Sc₃Cu₂Cd (P4/mmm) / r2SCAN / average volume per atom 19 Å3/atom
NbVO5 (P4/nmm), at 9 GPa / PBEsol (remark: without LO-TO splitting) / top zone-centre optical mode 1021 cm⁻¹
C₈H₁₀Cd₂N₄O₁₀S (P1̄) / r²SCAN+rVV10 / E_exf per unit area 48.2 meV/Å^2 / E_exfol/atom 59 meV/atom / exfoliation energy without layer relaxation 59.7 meV/Å^2 / vacuum potential jump across the isolated layer 0.26 eV
AcH₂Br (P3̄m1) / r²SCAN+rVV10 / main component V_zz of the EFG tensor at Ac 12.6 ×10²¹ V/m² / asymmetry parameter of the electric field gradient at Ac 0.00 / main component V_zz of the EFG tensor at Br 0.25 ×10²¹ V/m² / asymmetry parameter of the electric field gradient at Br 0.00 / magnitude of e²qQ/h at the Br site 1.86 MHz / frequency of the uppermost Br NQR line 0.929 MHz
MnHBr₄ (P1̄) / HSE06 / largest unsigned sphere-projected magnetic moment among manganese sites 3.92 μ_B
CrB-type NbB (Cmcm), Pd substituting for Nb, 1 in 14 / OFR2 / density of states N(E) averaged over approximately E_F ± 0.4 eV 0.313 states/eV per atom
Ca₃RhZn₃ (C2/m) / r2SCAN / D(E_F) 0.64 per eV per atom
LuTiO₃Cl (C2/m) / r2SCAN / Ti–O nearest-neighbor distance 1.84 Å / Lu–O nearest-neighbor distance 2.13 Å / Lu–Cl nearest-neighbor distance 2.75 Å
CaLaN (P4/nmm) / r²SCAN+rVV10 / La 5d orbital occupancy per atom 1.7 / occupied La 5d band center relative to the Fermi level -2.29 eV / La 4f orbital occupancy per atom 0.2 / occupied La 4f band center relative to the Fermi level -2.29 eV / N 2p orbital occupancy per atom 4.1 / occupied N 2p band center relative to the Fermi level -2.63 eV
HfRhIrZn (F-43m) / r2SCAN / bulk elastic modulus 215 GPa
AlGeO₃ (P3̄1m), germanium vacancy, in the growth environment that most promotes this defect / r²SCAN with HSE06 band edges / formation energy (charge +3, Fermi level at VBM) 6.76 eV / formation energy (charge +2, Fermi level at VBM) 6.53 eV / formation energy (charge +1, Fermi level at VBM) 6.43 eV / formation energy (charge 0, Fermi level at VBM) 8.06 eV / formation energy (charge -3, Fermi level at VBM) 14.48 eV
Ca4Cu3Al (Pmm2), Li substituting for Cu (site 1 of 3), 1 in 12 / PBEsol / density of states N(E) averaged over approximately E_F ± 0.4 eV 0.679 states/eV per atom
UO₂(O₂)·4H₂O (C2/c) / r²SCAN+rVV10 / bulk elastic modulus 28 GPa
gallium-germanium-antimony-selenium glass (6 at.% Ga, 25 at.% Ge, 14 at.% Sb and 55 at.% Se) / r²SCAN+rVV10 (remark: a learned potential made the glass) / high-frequency relative permittivity (ε_∞) 10.4 / ε_static 23.7
Hf₆NiGa₂ (P6̄2m) / r2SCAN / ρλ along the worst axis 36.0 ×10⁻¹⁶ Ω m²
cobalt(II) pyrophosphate (Co₂P₂O₇) (P2₁/c) / r²SCAN+U / mean atomic spin moment of cobalt including its induced spin density 3 μ_B
Sc₅Ir₄Pd (P4/mmm) / r2SCAN / E_f -1.1 eV atom⁻¹
ZrTiO₄ glass / r²SCAN+rVV10 (remark: a learned potential made the glass) / mean Z*_O -2.61 e / mean Z*_Ti 5.02 e / mean Z*_Zr 5.43 e
Zr₂Al₂O₇ glass, hydrogen interstitial defect / HSE06 (remark: this method failed its lab check; a learned potential made the glass; the carrier often lies away from the defect) / site-to-site standard deviation of the ε(+1/0) transition level relative to the valence band maximum 0.35 eV / site-to-site standard deviation of the ε(0/-1) transition level relative to the valence band maximum 0.47 eV
cubic thulia, at T = 300 K / r2SCAN / median mean free path Λ of thermal energy carriers 170 nm / median group velocity v_g of the heat carriers 2.6 km/s / median relaxation time τ of the heat carriers 52 ps
Ca2Mn2O2SeS (Cm) / r2SCAN / rms displacement of S along the a axis at 298 K 0.106 Å / root-mean-square displacement of sulfur atoms along b at 298 K 0.091 Å / square root of the c-axis mean-square displacement (MSD) of S at 298 K 0.097 Å
MnBPO₄(OH)₂ (P3₂21) / r²SCAN+U / main component V_zz of the EFG tensor at B -0.35 ×10²¹ V/m² / asymmetry parameter of the electric field gradient at B 0.83 / magnitude of e²qQ/h at the B site 0.347 MHz / frequency of the uppermost B NQR line 0.192 MHz / main component V_zz of the EFG tensor at P -2.13 ×10²¹ V/m² / asymmetry parameter of the electric field gradient at P 0.58
YRhTeO6 (P-31c), at 300 K / r2SCAN / lattice thermal conductivity along the a axis 16 W m⁻¹ K⁻¹ / lattice thermal conductivity κ_l in the b direction 16 W m⁻¹ K⁻¹ / lattice part of the thermal conductivity along c 9.4 W m⁻¹ K⁻¹
Hg₃AsI₃ (Pm) / r²SCAN+rVV10 shifted to the HSE06 gap / calculated E_onset − E_g 0.03 eV / direct optical absorption onset E_onset at 10 μm⁻¹ 1.91 eV / α_dir(589 nm) 13 per μm / ideal solar cell efficiency η (thickness L = 0.5 μm, direct absorption) 30.8 %
Ti₂CrCoIr₂Ga₂ (P4̄m2) / r2SCAN / bulk elastic modulus 193 GPa
copper(II) hexafluorotitanate (CuTiF₆) (Fm3̄m) / r2SCAN / density of states N(E) averaged over approximately E_F ± 0.2 eV 0.470 states/eV per atom / spin polarisation in the vicinity of the Fermi level -100 % / maximum atom-resolved spin moment 0.828 μ_B
Li₅CrF₈ (Cmmm) / r²SCAN+U / main component V_zz of the EFG tensor at Cr -1.11 ×10²¹ V/m² / asymmetry parameter of the electric field gradient at Cr 0.80 / magnitude of e²qQ/h at the Cr site 4.03 MHz / frequency of the uppermost Cr NQR line 2.22 MHz
Li4Ni3Sn3Nb2O16 (Cm) / r²SCAN+U / magnitude of m_s(Ni) with SOC 1.67 μ_B
Ag₂Al₂Te₃S (C2) / r²SCAN+rVV10 / bulk elastic modulus 52 GPa
Ba₃YInS₆ (R3̄c) / r²SCAN and r²SCAN+rVV10 / clamped-ion dielectric permittivity ε(∞) 5.39 / lattice contribution to the permittivity ε_latt 9.20 / refr. index 2.32 / optical birefringence 0.122 / sub-bandgap reflectance 0.158 / α_e 41.3 Å³ per formula unit
BiI3-type vanadium(III) bromide / r²SCAN+rVV10 / energy barrier for interlayer sliding 1.13 meV/Å^2
NaAlGeO4 (I-4), on the lattice of NaGaGeO4 / G0W0+BSE / E_b (lowest direct exciton) 1.301 eV / lowest bright exciton energy 6.864 eV / index of refraction at 589 nm (excitons included) 1.577